First-principles data

Ta2RuSi2 (P4/mbm) was studied in revTPSS, where its cell volume V equals 148.1 Å³ and its number of formula units Z equals 2.
trigonal AlIn2P3 (P-3m1, no. 164) was studied in PBEsol, where its volume of the unit cell (6 atoms) equals 113.1 Å³.
Within PBE, orthorhombic Li2Ni3S4 (Fmmm, no. 69) is found to have a unit cell volume of 754.2 Å³ and a number of atoms in the cell of 36.
orthorhombic AuRu (Fddd, no. 70) was studied in WC, where its volume of the conventional unit cell (16 atoms) equals 243.7 Å³.
Within r2SCAN, monoclinic Cr3Nb9S16 (C2/m, no. 12) is found to have a conventional cell volume (Z = 2) of 988.4 Å³.
monoclinic Ga3P2Sb (Cm, no. 8) was studied in PBEsol, where its cell volume V (24 atoms) equals 545.2 Å³.
orthorhombic O2V (Pbca, no. 61) was studied in MACE-MPA-0 (machine-learned potential), where its cell volume equals 259.9 Å³ and its number of formula units Z equals 8.
Within r2SCAN, orthorhombic O6RbW2 (Cmmm, no. 65) is found to have a volume of the unit cell (18 atoms) of 264.8 Å³.
Within r2SCAN, tetragonal CuLi3S2 (P-4m2, no. 115) is found to have a unit-cell volume of 87.96 Å³ and a number of formula units Z of 1.
Within r²SCAN+U, double perovskite Ca2NiO6Os is found to have a cell volume (20 atoms) of 226.8 Å³ and a volume per atom of 11.34 Å³.
Ta7Rh6 (R-3m) was studied in PBEsol, where its volume of the unit cell (hexagonal axes) equals 616.3 Å³, its number of formula units Z equals 3 and its volume per atom equals 15.80 Å³.
Within GFN1-xTB (tight binding), GaAlP2 (Ima2) is found to have a volume of the unit cell of 701.1 Å³, a number of atoms in the cell of 32 and a volume per atom of 21.91 Å³.